{"formula": "Gd5Ge2Sb2", "sg": "Cmce", "xc": "PBE+U", "remark": "another spin order may be lower", "total spin moment [μB/formula unit]": 37.9}
{"formula": "1T-TaTe2", "sg": "P-3m1", "xc": "r2SCAN+rVV10", "total spin moment [μB/formula unit]": 0.00}
{"formula": "Pt2Zn3Sn2", "sg": "P6_3/mmc", "xc": "r2SCAN+rVV10", "total spin moment [μB/formula unit]": 0.00}
{"formula": "AgZn2InTe4", "sg": "I-4", "xc": "HSE06+D3", "total spin moment [μB/formula unit]": 0.00}